crystal & symmetry & case & method & remark & formation energy ΔE_f with the Fermi level at the center of the bandgap [eV] \\
\hline
chalcopyrite copper gallium telluride & - & Teᵢ, under the most favorable growth conditions for the defect & r2SCAN+rVV10 with HSE06 band edges & - & 2.77 \\
Y₃CuSiS₇ & P6₃ & Va_{Si}, under the most favorable growth conditions for the defect & r2SCAN with HSE06 band edges & further charges may be stable & 2.24 \\
Zn₃Mo₂O₉ & P2₁/m & Cr_{Zn}, Wyckoff position 2a at (0, 0, 0), chemical potentials most favourable to the defect & r2SCAN with HSE06 band edges & further charges may be stable & 0.11 \\
Sc₂TeS₂ & Immm & F_{Te}, under the most favorable growth conditions for the defect & r2SCAN+rVV10 with HSE06 band edges & further charges may be stable & 1.16 \\
trirutile magnesium bismuthate & - & Va_{Mg}, Δμ from equilibrium with the host's decomposition products & r2SCAN with HSE06 band edges & further charges may be stable & 3.26 \\
delafossite CuInO2 & R-3m & V on Cu's site, in the growth that favours it most & r2SCAN with HSE06 band edges & further charges may be stable & 4.45 \\
CuPt-ordered In2AsP & R3m & P vacancy, in the growth that favours it most & r2SCAN+rVV10 with HSE06 band edges & - & 1.83 \\
hafnium silicate & I4₁/amd & Pᵢ, under the most favorable growth conditions for the defect & r2SCAN with HSE06 band edges & further charges may be stable & 7.00 \\
Al₂SiO₅ & Pnnm & F_{O}, Wyckoff position 4g (0.08, 0.14, 0), chemical potential limit giving the lowest defect formation energy & r2SCAN with HSE06 band edges & further charges may be stable & 0.08 \\
MgZnSe2 & Cm & Mg vacancy, site 2a at 0 0 0, in the growth that favours it most & r2SCAN+rVV10 with HSE06 band edges & - & 1.43 \\
CsTmZnTe₃ & Cmcm & Mg_{Tm}, under the most favorable growth conditions for the defect & r2SCAN+rVV10 with HSE06 band edges & further charges may be stable & -0.18 \\
β-potassium bismuth sulfide & - & Va_{Bi}, under the most favorable growth conditions for the defect & r2SCAN+rVV10 with HSE06 band edges & further charges may be stable & 2.05 \\
zinc tantalate & Pbcn & Zn_{Ta}, 4c site (0, 0.78, 0.25), most favorable growth conditions for this defect & r2SCAN with HSE06 band edges & further charges may be stable & 0.99 \\
calcium indate & Fd3̄m & Ca_{In}, under the most favorable growth conditions for the defect & r2SCAN with HSE06 band edges & further charges may be stable & 1.10 \\
defect chalcopyrite CdAl₂Te₄ & - & Cd_{Al}, 2c site (0, 0.5, 0.25), most favorable growth conditions for this defect & r2SCAN+rVV10 with HSE06 band edges & further charges may be stable & 0.06 \\
lanthanum borogermanate & P3₁ & Va_{Ge}, under the most favorable growth conditions for the defect & r2SCAN with HSE06 band edges & - & 2.77 \\
Ca₃SbBO₃ & P6₃/mmc & N_{O}, under the most favorable growth conditions for the defect & r2SCAN with HSE06 band edges & further charges may be stable & 0.84 \\
NaPbB5O9 & P21/c & Pb vacancy, in the growth that favours it most & r2SCAN with HSE06 band edges & - & 1.25 \\
Ti₂FePtSb₂ & I4̄2d & Se_{Sb}, under the most favorable growth conditions for the defect & r2SCAN with HSE06 band edges & further charges may be stable & 1.68 \\
ordered Ge₀.₂₅Si₀.₇₅O₂ & P3₂21 & Ge_{Si}, 6c site (0.23, 0.5, 0.68), most favorable growth conditions for this defect & r2SCAN with HSE06 band edges & further charges may be stable & 0.40 \\
Ta₂PdS₆ & C2/m & Hᵢ, under the most favorable growth conditions for the defect & r2SCAN+rVV10 with HSE06 band edges & - & 0.77 \\
ZnIn₂TeSe₃ & P1 & Al_{Zn}, under the most favorable growth conditions for the defect & r2SCAN+rVV10 with HSE06 band edges & - & 0.12 \\
calcium orthostannate & Pbam & Snᵢ, under the most favorable growth conditions for the defect & r2SCAN with HSE06 band edges & further charges may be stable & 3.34 \\
wurtz-kesterite copper zinc silicon sulfide & - & Hᵢ, under the most favorable growth conditions for the defect & r2SCAN with HSE06 band edges & - & 1.86 \\
TiFeIrAl & F4̄3m & C_{Al}, under the most favorable growth conditions for the defect & r2SCAN with HSE06 band edges & - & 5.32 \\
wittichenite (BiCu₃S₃) & - & Sᵢ, under the most favorable growth conditions for the defect & r2SCAN with HSE06 band edges & further charges may be stable & 1.66 \\
CdGaSbS & R3m & F on S's site, in the growth that favours it most & r2SCAN+rVV10 with HSE06 band edges & - & 1.35 \\
V2O5 & Cmcm & interstitial Li, in equilibrium with the phases into which the crystal would decompose & r2SCAN+rVV10 with HSE06 band edges & - & 0.01 \\
ordered Hg₀.₇₅Cd₀.₂₅S & Pmn2₁ & Hg_{Cd}, under the most favorable growth conditions for the defect & r2SCAN+rVV10 with HSE06 band edges & - & 0.07 \\
KBi₂CuS₄ & Cmc2₁ & Sᵢ, under the most favorable growth conditions for the defect & r2SCAN with HSE06 band edges & further charges may be stable & 1.23 \\
ordered W₀.₅Mo₀.₅TeSe & P6̄m2 & Va_{Mo}, under the most favorable growth conditions for the defect & r2SCAN+rVV10 with HSE06 band edges & - & 2.53 \\
half-Heusler ZrRhSb & - & As_{Sb}, under the most favorable growth conditions for the defect & r2SCAN with HSE06 band edges & - & 0.22 \\